[r²SCAN] LaPd4In3 (space group R-3m): unscreened Drude plasma frequency ħω_p = 5.39 eV, lowest principal unscreened plasma frequency = 3.92 eV, lowest bulk plasmon energy = 11.55 eV, quasi-static Q_LSPR (−ε_1/ε_2) at 633 nm = 1.2, opaque-surface solar absorptance α_sol = 32 %, T_lum (film thickness 10 nm) = 49 %
[r²SCAN] Nb2As (space group No. 62): unscreened Drude plasma frequency ħω_p = 3.97 eV, lowest principal unscreened plasma frequency = 3.59 eV, lowest bulk plasmon energy = 21.11 eV, quasi-static Q_LSPR (−ε_1/ε_2) at 633 nm = 0.08, opaque-surface solar absorptance α_sol = 38 %, T_lum (film thickness 10 nm) = 21 %
[r²SCAN] AgAuIn (space group No. 107): unscreened Drude plasma frequency ħω_p = 8.16 eV, lowest principal unscreened plasma frequency = 7.83 eV, lowest bulk plasmon energy = 9.69 eV, quasi-static Q_LSPR (−ε_1/ε_2) at 633 nm = 1.7, opaque-surface solar absorptance α_sol = 21 %, T_lum (film thickness 10 nm) = 30 %
[r²SCAN] Hf3SnC2 (space group P63/mmc): unscreened Drude plasma frequency ħω_p = 4.66 eV, lowest principal unscreened plasma frequency = 3.98 eV, lowest bulk plasmon energy = 19.38 eV, quasi-static Q_LSPR (−ε_1/ε_2) at 633 nm = 0.00, opaque-surface solar absorptance α_sol = 46 %, T_lum (film thickness 10 nm) = 28 %
[r²SCAN] Hf8In (space group No. 139): unscreened Drude plasma frequency ħω_p = 2.73 eV, lowest bulk plasmon energy = 16.66 eV, quasi-static Q_LSPR (−ε_1/ε_2) at 633 nm = 0.18, opaque-surface solar absorptance α_sol = 40 %, T_lum (film thickness 10 nm) = 25 %, hyperbolic window width = 0.00 eV
[r²SCAN] Fe3Sn2S2 (space group No. 166): unscreened Drude plasma frequency ħω_p = 3.98 eV, lowest principal unscreened plasma frequency = 3.64 eV, lowest bulk plasmon energy = 18.57 eV, opaque-surface solar absorptance α_sol = 50 %, T_lum (film thickness 10 nm) = 29 %, hyperbolic window width = 0.00 eV
[r²SCAN] BaRh2As2 (space group No. 15): unscreened Drude plasma frequency ħω_p = 2.48 eV, lowest principal unscreened plasma frequency = 2.18 eV, lowest bulk plasmon energy = 12.71 eV, opaque-surface solar absorptance α_sol = 49 %, T_lum (film thickness 10 nm) = 35 %, hyperbolic window width = 0.00 eV
[r²SCAN] TiAgAl (space group No. 63): unscreened Drude plasma frequency ħω_p = 3.49 eV, lowest principal unscreened plasma frequency = 2.01 eV, lowest bulk plasmon energy = 13.27 eV, opaque-surface solar absorptance α_sol = 43 %, T_lum (film thickness 10 nm) = 19 %, hyperbolic window width = 0.00 eV
[r²SCAN] CaAg2P2 (space group No. 139): unscreened Drude plasma frequency ħω_p = 3.36 eV, lowest principal unscreened plasma frequency = 2.86 eV, lowest bulk plasmon energy = 14.44 eV, opaque-surface solar absorptance α_sol = 59 %, T_lum (film thickness 10 nm) = 39 %, hyperbolic window width = 0.00 eV
[r²SCAN] MgTiIrCu (space group No. 216): unscreened Drude plasma frequency ħω_p = 4.53 eV, lowest bulk plasmon energy = 14.20 eV, opaque-surface solar absorptance α_sol = 45 %, T_lum (film thickness 10 nm) = 25 %, mean interband ε″ (800–2500 nm) = 30
[r²SCAN] La2AlSi3 (space group No. 44): unscreened Drude plasma frequency ħω_p = 3.92 eV, lowest principal unscreened plasma frequency = 3.46 eV, lowest bulk plasmon energy = 14.08 eV, quasi-static Q_LSPR (−ε_1/ε_2) at 633 nm = 0.07, opaque-surface solar absorptance α_sol = 43 %, T_lum (film thickness 10 nm) = 30 %
[r²SCAN] Ag3Au (space group No. 59): unscreened Drude plasma frequency ħω_p = 8.10 eV, quasi-static Q_LSPR (−ε_1/ε_2) at 633 nm = 4.7, opaque-surface solar absorptance α_sol = 13 %, T_lum (film thickness 10 nm) = 55 %, hyperbolic window width = 0.00 eV, mean interband ε″ (800–2500 nm) = 19
[r²SCAN] NiCu6Au (space group No. 123): unscreened Drude plasma frequency ħω_p = 6.14 eV, lowest principal unscreened plasma frequency = 6.07 eV, quasi-static Q_LSPR (−ε_1/ε_2) at 633 nm = 0.83, opaque-surface solar absorptance α_sol = 27 %, T_lum (film thickness 10 nm) = 29 %, hyperbolic window width = 0.00 eV
[r²SCAN] SrAu2InAl (space group P4/nmm): unscreened Drude plasma frequency ħω_p = 5.16 eV, lowest principal unscreened plasma frequency = 3.51 eV, lowest bulk plasmon energy = 8.28 eV, quasi-static Q_LSPR (−ε_1/ε_2) at 633 nm = 1.0, opaque-surface solar absorptance α_sol = 27 %, T_lum (film thickness 10 nm) = 30 %
[r²SCAN] TiTa2Nb2B6 (space group No. 65): unscreened Drude plasma frequency ħω_p = 4.27 eV, lowest principal unscreened plasma frequency = 4.05 eV, lowest bulk plasmon energy = 22.85 eV, opaque-surface solar absorptance α_sol = 43 %, T_lum (film thickness 10 nm) = 26 %, hyperbolic window width = 0.00 eV
[r²SCAN] PuSi2 (space group No. 191): unscreened Drude plasma frequency ħω_p = 2.02 eV, lowest bulk plasmon energy = 16.04 eV, quasi-static Q_LSPR (−ε_1/ε_2) at 633 nm = 0.03, opaque-surface solar absorptance α_sol = 42 %, T_lum (film thickness 10 nm) = 19 %, mean interband ε″ (800–2500 nm) = 41
[r²SCAN] YMgZr2Ir4 (space group No. 166): unscreened Drude plasma frequency ħω_p = 4.57 eV, lowest bulk plasmon energy = 13.42 eV, quasi-static Q_LSPR (−ε_1/ε_2) at 633 nm = 0.12, opaque-surface solar absorptance α_sol = 43 %, T_lum (film thickness 10 nm) = 35 %, hyperbolic window width = 0.00 eV
[r²SCAN] ScCoPtIn (space group F-43m): unscreened Drude plasma frequency ħω_p = 4.09 eV, lowest bulk plasmon energy = 13.39 eV, opaque-surface solar absorptance α_sol = 47 %, T_lum (film thickness 10 nm) = 27 %, mean interband ε″ (800–2500 nm) = 21
[r²SCAN] Sc2GeN (space group No. 166): unscreened Drude plasma frequency ħω_p = 4.17 eV, lowest principal unscreened plasma frequency = 2.35 eV, lowest bulk plasmon energy = 14.49 eV, quasi-static Q_LSPR (−ε_1/ε_2) at 633 nm = 0.13, opaque-surface solar absorptance α_sol = 46 %
[r²SCAN] Mg3AgAu (space group No. 221): unscreened Drude plasma frequency ħω_p = 6.85 eV, lowest bulk plasmon energy = 8.30 eV, quasi-static Q_LSPR (−ε_1/ε_2) at 633 nm = 2.5, opaque-surface solar absorptance α_sol = 17 %, T_lum (film thickness 10 nm) = 32 %, mean interband ε″ (800–2500 nm) = 43
[r²SCAN] Rh2ZrAl (space group No. 123): unscreened Drude plasma frequency ħω_p = 5.54 eV, lowest principal unscreened plasma frequency = 4.95 eV, lowest bulk plasmon energy = 15.13 eV, opaque-surface solar absorptance α_sol = 42 %, T_lum (film thickness 10 nm) = 23 %, hyperbolic window width = 0.00 eV
[r²SCAN] HoRuGa3 (space group No. 221): unscreened Drude plasma frequency ħω_p = 3.59 eV, lowest bulk plasmon energy = 16.91 eV, opaque-surface solar absorptance α_sol = 46 %, T_lum (film thickness 10 nm) = 20 %, mean interband ε″ (800–2500 nm) = 22
[r²SCAN] Pd8AsP2 (space group No. 12): unscreened Drude plasma frequency ħω_p = 3.91 eV, lowest principal unscreened plasma frequency = 3.09 eV, lowest bulk plasmon energy = 17.05 eV, quasi-static Q_LSPR (−ε_1/ε_2) at 633 nm = 0.17, opaque-surface solar absorptance α_sol = 43 %, T_lum (film thickness 10 nm) = 28 %
[r2SCAN+rVV10] Y2BiAs (space group No. 194): unscreened Drude plasma frequency ħω_p = 2.30 eV, lowest principal unscreened plasma frequency = 1.80 eV, lowest bulk plasmon energy = 15.51 eV, opaque-surface solar absorptance α_sol = 61 %, T_lum (film thickness 10 nm) = 37 %, hyperbolic window width = 0.00 eV
[r²SCAN] Y3Si4 (space group No. 63): unscreened Drude plasma frequency ħω_p = 3.17 eV, lowest principal unscreened plasma frequency = 2.70 eV, lowest bulk plasmon energy = 15.47 eV, opaque-surface solar absorptance α_sol = 46 %, T_lum (film thickness 10 nm) = 24 %, hyperbolic window width = 0.00 eV
[r²SCAN] Cr2RhPt (space group I-4m2): unscreened Drude plasma frequency ħω_p = 3.45 eV, lowest bulk plasmon energy = 21.32 eV, quasi-static Q_LSPR (−ε_1/ε_2) at 633 nm = 0.15, opaque-surface solar absorptance α_sol = 34 %, T_lum (film thickness 10 nm) = 14 %, mean interband ε″ (800–2500 nm) = 61
[r²SCAN] CaIr2Zn5 (space group No. 71): unscreened Drude plasma frequency ħω_p = 4.87 eV, lowest principal unscreened plasma frequency = 4.79 eV, lowest bulk plasmon energy = 12.08 eV, quasi-static Q_LSPR (−ε_1/ε_2) at 633 nm = 0.22, opaque-surface solar absorptance α_sol = 37 %, T_lum (film thickness 10 nm) = 25 %
[r²SCAN] Sc2CrGaC (space group No. 123): unscreened Drude plasma frequency ħω_p = 3.37 eV, lowest principal unscreened plasma frequency = 3.02 eV, lowest bulk plasmon energy = 14.54 eV, opaque-surface solar absorptance α_sol = 53 %, T_lum (film thickness 10 nm) = 26 %, hyperbolic window width = 0.00 eV
[r²SCAN] Hf3GeP2 (space group No. 71): unscreened Drude plasma frequency ħω_p = 5.31 eV, lowest principal unscreened plasma frequency = 4.65 eV, lowest bulk plasmon energy = 19.30 eV, opaque-surface solar absorptance α_sol = 46 %, T_lum (film thickness 10 nm) = 31 %, hyperbolic window width = 0.00 eV
[r²SCAN] Sr2Zn3Ga (space group No. 8): unscreened Drude plasma frequency ħω_p = 3.51 eV, lowest principal unscreened plasma frequency = 2.77 eV, lowest bulk plasmon energy = 11.26 eV, quasi-static Q_LSPR (−ε_1/ε_2) at 633 nm = 0.30, opaque-surface solar absorptance α_sol = 39 %, T_lum (film thickness 10 nm) = 25 %
[r²SCAN] Zr3PdO (space group Cmcm): unscreened Drude plasma frequency ħω_p = 2.99 eV, lowest principal unscreened plasma frequency = 2.53 eV, lowest bulk plasmon energy = 14.54 eV, quasi-static Q_LSPR (−ε_1/ε_2) at 633 nm = 0.02, opaque-surface solar absorptance α_sol = 43 %, T_lum (film thickness 10 nm) = 20 %
[r²SCAN] PtCu2Zn (space group No. 119): unscreened Drude plasma frequency ħω_p = 7.22 eV, lowest principal unscreened plasma frequency = 6.48 eV, lowest bulk plasmon energy = 15.09 eV, quasi-static Q_LSPR (−ε_1/ε_2) at 633 nm = 0.58, opaque-surface solar absorptance α_sol = 30 %, T_lum (film thickness 10 nm) = 27 %